First-principles data

Q: What does DFT-r2SCAN give for Cu₆AuGa₂ (Immm, #71)?
A: The volume is 13.4 Å³ per atom.

Q: What does a photodiode's simulation (drift-diffusion, with HSE06's gap and AMSET on r²SCAN's bands) give for CaSiTeO₆ (P312, #149) (wavelength: 193, thickness: 2000, diameter: 80, bias: 5, gap: HSE06, bands: semilocal)?
A: The photodiode bandwidth is 4.21 GHz, the quantum efficiency at 193 nm is 100 %, the bandwidth-efficiency product is 4.21 GHz and the saturation current density is 320.6 A/cm².

Q: What does DFT-PBEsol give for V substituting for Nb in HfNb2Mo (P4/mmm) (1 in 16)?
A: The density of states within about 0.4 eV of the Fermi level is 1.170 states/eV per atom.

Q: What does DFT-r2SCAN give for W₄Cr₃ (P6/mmm, #191)?
A: The unscreened plasma energy of free electrons is 4.46 eV, the least unscreened plasma energy over polarisations is 4.26 eV, the lowest plasmon is 11.00 eV, the sunlight absorbed by an opaque piece is 36 %, the daylight through a 10 nm film is 13 % and the width of hyperbolic range is 0.00 eV.

Q: What does r²SCAN+rVV10 with HSE06 band edges give for R3m InSe(0001) on R-3m Bi2Se3(0001)?
A: The valence offset (film less substrate) is 0.134 eV and the conduction offset (film less substrate) is 1.04 eV.

Q: What does DFT-HSE06 give for Pb₆SSeTe₄ (Cm, #8) (under biaxial strain of -3% in the (100) plane)?
A: The theoretical band gap is 0.90 eV.

Task: estimate the DFT-r2SCAN result for Y₄PdAg (F-43m, #216).
Answer: plasma frequency 1.20 eV, rms Fermi velocity 1.32 ×10⁵ m/s and resistivity times mean free path 51.6 ×10⁻¹⁶ Ω m²

Q: What does a dielectric-dependent hybrid+SOC give for the BaSn₀.₂₅Ti₀.₇₅O₃–PbHfO₃ heterointerface on a (001) PbHfO₃ substrate?
A: The hole barrier from the first layer into the second is -0.580 eV, the theoretical first layer's gap is 3.362 eV and the theoretical second layer's gap is 3.484 eV.